compound  symmetry  method  magnetic moment [μB/formula unit]
ZrPdAuIn  F-43m  r2SCAN meta-GGA  0.00
AgSbSe₃  Pnma  r²SCANh  0.00
TiCoAs  Pnma  r2SCAN meta-GGA  0.00
tripotassium vanadate  I-43m  r²SCAN+rVV10  0.00
KCu4S3  P4/mmm  r2SCAN meta-GGA  0.00
La3Se4  I-43d  rVV10  0.00
K6U2Mo4O21  P-1  r²SCAN+rVV10  0.00
tungsten molybdenum selenide WMo₃Se₈  P-6m2  r²SCAN+D4  0.00
Gd-Mn-Ni-Cu compound GdMnNi₃Cu  R3m  r2SCAN meta-GGA  2.09
iron vanadium oxide Fe₃VO₇  R3m  r²SCAN+U  0.00
CuS2  Pnnm  r2SCAN meta-GGA  0.00
CuAl2O4  Fd-3m  r2SCAN meta-GGA  0.00